trigonal SrMgAg2Al2 (P-3m1, No. 164)
functional: r²SCAN
C11: 128 GPa
C12: 43.4 GPa
C13: 21.7 GPa
C33: 89.3 GPa
C44: 23.5 GPa
C14: 2.6 GPa

monoclinic Ag2MgCl5 (C2/m, No. 12)
functional: r2SCAN+rVV10
absorptive part of the interband relative permittivity at 0.5 eV: 0.16
absorptive part of the interband relative permittivity at 0.75 eV: 0.86
absorptive part of the interband relative permittivity at 1 eV: 0.61
absorptive part of the interband relative permittivity at 1.25 eV: 0.69
absorptive part of the interband relative permittivity at 1.5 eV: 1.1
absorptive part of the interband relative permittivity at 2 eV: 1.1

D03 Cu3Al, free holes
functional: r2SCAN + SOC
remark: The undoped crystal's own electrons and holes change the coefficient by 10 μV/K or more up to 10²¹ per cm³ at 300 K, up to 10²¹ at 600 K and up to 10²¹ at 900 K, and the second set's often at heavier doping and lower temperature too. Those values hang on the overlap, and on giving electrons and holes the same relaxation time. r2SCAN can close a real gap
Seebeck coefficient S at T = 900 K and doping concentration 1e+18 cm⁻³: 0 uV/K
Seebeck coefficient S at T = 900 K and doping concentration 1e+19 cm⁻³: 0 uV/K
Seebeck coefficient S at T = 900 K and doping concentration 1e+20 cm⁻³: 0 uV/K
Seebeck coefficient S at T = 900 K and doping concentration 1e+21 cm⁻³: 0 uV/K

monoclinic ScMn2Pt3 (C2/m, No. 12)
functional: r²SCAN
maximum sphere-projected spin moment: 4.17 μB

tetragonal CaRh2As2 (I4/mmm, No. 139), spin-orbit: if heavy
functional: r2SCAN with the coupling to phonons
γ (r2SCAN, with SOC correction if any): 10.48 mJ/(mol K²)

NaBa4P3O (I4/mcm)
functional: r2SCAN + SOC
magnitude of the valence-band spin splitting: 0.00 meV
VB spin-splitting coefficient α: 0.00 eV Å
CB spin splitting: 0.00 meV
spin-splitting coefficient αCB: 0.00 eV Å

NiPd8Al2 (Immm)
functional: r²SCAN
dNN(Pd–Al): 2.56 Å
dNN(Ni–Pd): 2.61 Å

triclinic FeSi4P4 (P1, No. 1), iron monovacancy
functional: r2SCAN with HSE06 band edges
ZPL (h⁺ capture at q = -1): 1.45 eV
structural relaxation energy after a defect of charge -1 captures a hole: 0.17 eV
average phonon energy for hole capture in charge state -1: 34 meV
lower limit of the Huang-Rhys parameter for hole capture at q = -1: 5.0
classical activation barrier to radiationless hole capture at a centre of charge -1: 2.44 eV
vertical emission energy for radiative hole capture by the -1 state: 1.28 eV

(100) tetragonal Al2BP2As surface (I-4m2, No. 119), 3.6 Å thick layer
functional: PBEsol
calculated energy gap: 1.4 eV

trigonal AlB5N6 (P3m1, No. 156), at 2.5 GPa
functional: r2SCAN-L
V/N: 7 Å^3/atom

K2SnS6O21 (P-3)
functional: r²SCAN
Bader volume averaged over K sites: 20.5 Å^3
Bader volume averaged over Sn sites: 9.6 Å^3
Bader volume averaged over S sites: 3.9 Å^3
Bader volume averaged over O sites: 17.3 Å^3

tetragonal ordered Sn0.75Ge0.25 (P-4m2, No. 115), Ge 3d core level, reference: germanium, in space group 227
functional: r²SCAN
binding energy EB (EF = 0): 29.28 eV
chemical shift of the core level: -0.08 eV
initial-state component of the XPS chemical shift: 0.14 eV
final-state contribution to the core-level shift: -0.22 eV

monoclinic Pd3GaSn (P2_1/m, No. 11)
functional: r²SCAN
optical dielectric constant (real part, 633 nm): -6.4
imaginary permittivity ε″ at 633 nm: 17

KRb3Ag4Se4 (I4mm)
functional: HSE06
frequency of the highest optical mode at Γ in the computed cell: 137.5 cm-1
mixing enthalpy with respect to P4/nmm KAgSe and P4/nmm RbAgSe: 1.899 meV/atom

Cs2WF6 (P-3m1)
functional: r2SCAN+U
calculated energy gap: 2.3 eV

BaAs2F8 (C2/m), holes
functional: HSE06 + SOC
Seebeck coefficient S at T = 900 K and doping concentration 1e+18 cm⁻³: 812 uV/K
Seebeck coefficient S at T = 900 K and doping concentration 1e+19 cm⁻³: 614 uV/K
Seebeck coefficient S at T = 900 K and doping concentration 1e+20 cm⁻³: 415 uV/K
Seebeck coefficient S at T = 900 K and doping concentration 1e+21 cm⁻³: 218 uV/K

Mg2SnSiN4 (I-42m), at 2 GPa
functional: PBEsol
V/N: 12 Å^3/atom

tetragonal Sr2Rh3ZnSb4 (P-4m2, No. 115)
functional: r²SCAN
calculated energy gap: 0.0 eV

RbAu (Pm-3m)
functional: HSE06
calculated direct band gap: 1.81 eV
calculated Eg^SOC: 0.28 eV

hexagonal SrAg4In6 (P-6m2, No. 187)
functional: r²SCAN
absorptive part of the interband relative permittivity at 0.5 eV: 158
absorptive part of the interband relative permittivity at 0.75 eV: 100
absorptive part of the interband relative permittivity at 1 eV: 64
absorptive part of the interband relative permittivity at 1.25 eV: 42
absorptive part of the interband relative permittivity at 1.5 eV: 30
absorptive part of the interband relative permittivity at 2 eV: 20

Y2PdAu3Ga4 (P-4m2)
functional: r²SCAN
V/N: 19 Å^3/atom

(11-20) rhombohedral NiCu4Al2 surface (R3m, No. 160), 6.6 Å thick layer
functional: LDA
density of states within about 0.2 eV of the Fermi energy: 0.457 states/eV per atom

AlN, complex of a nitrogen monovacancy and a calcium-for-aluminum substitution
functional: HSE06
remark: at or just beyond a band edge in HSE06
(2-/3-) defect level above the top of the valence band: 5.94 eV
(2-/3-) defect level below the bottom of the conduction band: -0.34 eV

CaPdBN (P4/nmm), +2% biaxial strain in the (110) plane
functional: rMS-RPBEl
average in-plane normal stress (+ tensile, − compressive): 5.138 GPa

tetragonal SrLa2ZnO5 (I4/mcm, No. 140)
functional: r²SCAN
ab-plane hole mass: 1.6 mₑ
c-axis hole effective mass: 1.5 mₑ

triclinic C16H16Cl2N4 (P-1, No. 2)
functional: r2SCAN+rVV10
Bader volume averaged over C sites: 9.3 Å^3
Bader volume averaged over H sites: 6.7 Å^3
Bader volume averaged over N sites: 14.4 Å^3
Bader volume averaged over Cl sites: 30.5 Å^3

Ti3Al0.25Si0.75C2 (P6_3/mmc, No. 194), substitutionally disordered alloy
functional: r²SCAN
E_f: -0.9 eV atom⁻¹

triclinic Lu4Hf3O12 (P-1, No. 2), oxygen monovacancy, Wyckoff position 2i (0.17, 0.43, 0.57)
functional: DD-RSH-CAM
(2+/+) defect level above the top of the valence band: 4.75 eV
(2+/+) defect level below the bottom of the conduction band: 2.68 eV
(+/0) defect level above the top of the valence band: 5.06 eV
donor ionization energy (+/0): 2.38 eV

monoclinic Ba2Ag2Al (C2/c, No. 15)
functional: r²SCAN
V/N: 30 Å^3/atom

Li2EuGeS4 (I-42m)
functional: RPBE
V/N: 22 Å^3/atom

La2Pd6Zn (P-3m1)
functional: r²SCAN
phonon cutoff energy: 32 meV

stillwellite-type PrGeBO5 (P31)
functional: r²SCAN
remark: signs depend on the cell's orientation
second-harmonic generation coefficient d11: 1.01 pm/V
second-harmonic generation coefficient d33: -1.01 pm/V
second-harmonic generation coefficient d31: 0.61 pm/V
second-harmonic generation coefficient d22: 0.58 pm/V